Computed values

WO3 [Pm-3m] | PET-MAD-S 1.6 (machine-learned potential) | cell volume V: 54.68 Å³ | number of formula units Z: 1 | volume per atom: 13.67 Å³
Hg$_{4}$SnPb$_{3}$S$_{4}$ [P3m1, trigonal] | PBEsol | cell volume V (12 atoms): 313.4 Å³